a Ta0.9Si0.1O2.45/germanium stack was studied in r2SCAN meta-GGA (remark: a learned potential made the glass; this method failed its lab check), where its density ρ of the insulating film equals 6.318 g/cm3 and its optical permittivity of the dielectric equals 3.670.
Within r2SCAN meta-GGA, an Y0.9B0.1O1.29N0.14/4H-SiC stack (remark: a learned potential made the glass) is found to have a density ρ of the insulating film of 4.745 g/cm3 and an optical permittivity of the dielectric of 3.858.
Within r2SCAN meta-GGA, an Al2Be2O5/monolayer molybdenum disulfide stack (remark: a learned potential made the glass; this method failed its lab check) is found to have a density ρ of the insulating film of 2.587 g/cm3 and an optical permittivity of the dielectric of 2.564.
Within r2SCAN meta-GGA, a La0.7Mg0.3O1.35/4H-SiC stack (remark: a learned potential made the glass) is found to have a density ρ of the insulating film of 5.344 g/cm3 and an optical permittivity of the dielectric of 3.833.
amorphous ZrO2 on monolayer MoSe2 was studied in r2SCAN meta-GGA (remark: a learned potential made the glass; this method failed its lab check), where its density ρ of the insulating film equals 5.262 g/cm3 and its optical permittivity of the dielectric equals 4.525.
Within r2SCAN meta-GGA, a La0.7Ta0.3O1.8/indium phosphide stack (remark: a learned potential made the glass; this method failed its lab check) is found to have a density ρ of the insulating film of 6.672 g/cm3 and an optical permittivity of the dielectric of 4.055.
amorphous Y0.7Zr0.3O1.41N0.16 on Si was studied in r2SCAN meta-GGA (remark: a learned potential made the glass; this method failed its lab check), where its density ρ of the insulating film equals 5.080 g/cm3 and its optical permittivity of the dielectric equals 4.253.
Within r2SCAN meta-GGA, a B0.9Hf0.1O1.55/gallium nitride stack (remark: a learned potential made the glass) is found to have a density ρ of the insulating film of 2.392 g/cm3 and an optical permittivity of the dielectric of 2.153.
a Ca0.6Hf0.4O1.4/monolayer molybdenum ditelluride stack was studied in r2SCAN meta-GGA (remark: a learned potential made the glass; this method failed its lab check), where its density ρ of the insulating film equals 5.374 g/cm3 and its optical permittivity of the dielectric equals 3.384.
a Si0.7Ta0.3O1.84N0.2/4H-SiC stack was studied in r2SCAN meta-GGA (remark: a learned potential made the glass), where its density ρ of the insulating film equals 3.899 g/cm3 and its optical permittivity of the dielectric equals 2.778.
a P0.8Hf0.2O2.4/gallium nitride stack was studied in r2SCAN meta-GGA (remark: a learned potential made the glass), where its density ρ of the insulating film equals 2.770 g/cm3 and its optical permittivity of the dielectric equals 2.168.
amorphous Ti0.6Al0.4O1.8 on SiGe was studied in r2SCAN meta-GGA (remark: a learned potential made the glass; this method failed its lab check), where its density ρ of the insulating film equals 3.137 g/cm3 and its optical permittivity of the dielectric equals 3.793.